- Hf<sub>4</sub>Ta<sub>2</sub>AlC<sub>5</sub> (P6<sub>3</sub>/mmc): DFT (r2SCAN) unit cell volume 315.6 Å³, number of formula units Z 2
- Cu<sub>2</sub>In<sub>2</sub>O<sub>5</sub> (Pna2<sub>1</sub>): hybrid DFT (HSE06) unit cell volume (36 atoms) 428.4 Å³
- Ta<sub>3</sub>Mo<sub>3</sub>N<sub>4</sub> (P4mm): SevenNet-0 (machine-learned potential) unit cell volume (10 atoms) 117.6 Å³
- MgCd<sub>2</sub>HgSSe<sub>3</sub> (Pm): MACE-MPA-0 (machine-learned potential) unit cell volume 229.3 Å³, number of formula units Z 1, volume per atom 28.66 Å³